HSE06 gives AgRhO3 in Pmma a maximum absolute local magnetic moment on Rh (atomic-sphere integration) of 0.51 Bohr magnetons, a maximum absolute local magnetic moment on O (atomic-sphere integration) of 0.37 Bohr magnetons and a maximum absolute local magnetic moment on Ag (atomic-sphere integration) of 0.26 Bohr magnetons.
HSE06 predicts that Rb2V3MoF12 in R-3m has a maximum absolute local magnetic moment on V (atomic-sphere integration) of 2.02 Bohr magnetons and a maximum absolute local magnetic moment on Mo (atomic-sphere integration) of 1.75 Bohr magnetons.